RhZnAl$_2$ (P$\bar{3}$m1, No. 164); r²SCAN; density 6.16 g/cm³; cohesive energy 4.17 eV/atom; states at Fermi level 0.241 per eV per atom
orthorhombic BaNi$_2$P$_4$; r²SCAN; density 5.12 g/cm³; energy above competing phases -16 meV/atom; cohesive energy 4.31 eV/atom; states at Fermi level 0.27 per eV per atom